DFT results

r²SCAN run on AuBi–a-Al₂O₃ interface (remark: a learned potential made the glass) finished: vacuum WF of the gate electrode with the dielectric removed = 4.12 eV, unrelaxed work of adhesion = 0.269 J m-2
PBEsol+DMFT at 600 K with a fixed double counting run on dicobalt arsenide (Co₂As) (space group Pnma), double counting: fixed, kelvin: 600 finished: spectral weight on magnetic ions normalised to the total at the poorer edge of the DMFT energy gap, assigned 0 if there is no gap or a broad band sets it = 0.00 %
r²SCAN run on HfTi2Nb (space group P4/mmm) finished: perceptual lightness L* = 75, CIE 1976 a* coordinate = 4, color parameter b* = 0.00, chroma C* = 4
CHGNet 0.3.0+D3(BJ) (machine-learned potential) run on ordered GaTe₀.₅S₀.₅ (space group P-3m1), nanosheet, 4-layer finished: energy of cleavage = 0.42 J m-2